Computed values

* Mn₂Au₃Zn (space group Cmmm): r²SCAN unit cell volume 389.0 Å³, number of atoms in the cell 24
* Mg2SiGeN4 (space group Pc): SevenNet-l3i5+D3(BJ) (machine-learned potential) unit cell volume 179.2 Å³, number of formula units Z 2
* BiSbO₂Se (space group Cmmm): r²SCAN unit cell volume 357.2 Å³, number of atoms in the cell 20, volume per atom 17.86 Å³
* Be₂HgSSe₂ (space group Cmc2₁): HSE06 unit cell volume (Z = 4) 463.8 Å³
* ZnAl₅Si (space group R3m): r²SCAN unit cell volume (hexagonal axes, 21 atoms) 323.8 Å³, volume per atom 15.42 Å³
* YNiC2 (space group Amm2): PBEsol unit cell volume (8 atoms) 94.52 Å³, volume per atom 11.81 Å³
* Ta3S (space group Pm-3n): LDA unit cell volume (8 atoms) 125.2 Å³
* Si₄GeC₂Sn (space group Cm): GFN1-xTB (tight binding) unit cell volume 279.2 Å³, number of formula units Z 2
* β-oxygen: MACE-MPA-0+D3(BJ) (machine-learned potential) unit cell volume (hexagonal axes) 115.4 Å³, number of atoms in the cell 6, volume per atom 19.24 Å³
* Rh₂NiPtPb₈ (space group P422): LDA unit cell volume 255.2 Å³, number of atoms in the cell 12
* Ta3Co8Al (space group C2/m): PET-OMat-S (machine-learned potential) unit cell volume 295.6 Å³, number of formula units Z 2, volume per atom 12.32 Å³
* ZrSSe (space group R3m): PBE+D3(BJ) unit cell volume (hexagonal axes) 206.3 Å³, number of atoms in the cell 9, volume per atom 22.92 Å³
* ScGaF₆ (space group R3̄): r²SCAN unit cell volume (hexagonal axes, Z = 3) 320.9 Å³
* Rb3NbTe4 (space group I-43m): r2SCAN+rVV10 unit cell volume (Z = 2) 665.8 Å³, volume per atom 41.61 Å³
* MoReS2Te2 (space group P3m1): PBE+D3(BJ) unit cell volume 120.1 Å³, number of atoms in the cell 6
* rhombohedral chromic bromide: rev-vdW-DF2 unit cell volume (hexagonal axes) 630.5 Å³, number of atoms in the cell 24
* Zr₃Ga₂ (space group P4/mbm): r²SCAN unit cell volume 200.0 Å³, number of formula units Z 2
* TiCo₂Al (space group P4/mmm): EAM (force field) unit cell volume 55.49 Å³, number of atoms in the cell 4
* NaAlSiO₄ (space group I4̄): rSCAN unit cell volume (14 atoms) 184.5 Å³
* Al₄PAs₃ (space group P3m1): PET-OMat-S (machine-learned potential) unit cell volume 182.7 Å³, number of atoms in the cell 8, volume per atom 22.84 Å³
* BiGaS₃ (space group Ama2): HSE06+D3 unit cell volume 487.0 Å³, number of atoms in the cell 20
* KCu₃Ni₃Sc(P₂O₇)₄ (space group P2): r2SCAN+U unit cell volume (Z = 1) 486.2 Å³
* NaFe₂F₆ (space group P2): r2SCAN+U unit cell volume (Z = 2) 224.5 Å³, volume per atom 12.47 Å³
* Na4Sn2Si3O12 (space group R-3c): r²SCAN unit cell volume (hexagonal axes, Z = 6) 1555 Å³